hexagonal CeRhIn in P-62m, No. 189 (under biaxial strain of -1.5% in the (0001) plane) was studied in r²SCAN, where its volume equals 21.6 Å³/atom. Within optB88-vdW, monoclinic Sr4GeSI2 in P2/m, No. 10 is found to have a lowest q = 0 optical phonon frequency ν_opt (minus sign if imaginary) of 50.43 cm-1.